Simulation summary

Task: estimate the r2SCAN+U result for V2Co3O8 (space group Cmc21).
Answer: m*_DOS (electrons) 4.9 m₀, effective density of states for electrons at room temperature 2.7e+20 per cm³, energy distance to the next-lowest conduction band with the same spin orientation 0.00 eV, energy offset to the CBM of the other spin channel 0.07 eV, hole eff. mass 3.1 m₀ and m*_DOS,h 2.1 m₀

Task: estimate the r2SCAN+U result for BaVS2O8 (space group R-3).
Answer: m*_DOS (electrons) 15 m₀, effective density of states for electrons at room temperature 1.5e+21 per cm³, energy distance to the next-lowest conduction band with the same spin orientation 0.00 eV, energy offset to the CBM of the other spin channel 0.23 eV, m*_DOS,h 32 m₀ and effective valence band density of states (300 K) 4.5e+21 per cm³